- Lu$_{2}$Ge$_{2}$O$_{7}$ (space group P4$_{1}$2$_{1}$2), neutral germanium vacancy (V$_{\mathrm{Ge}}$), Ge-rich: r2SCAN meta-GGA change of net moment 0.0 μB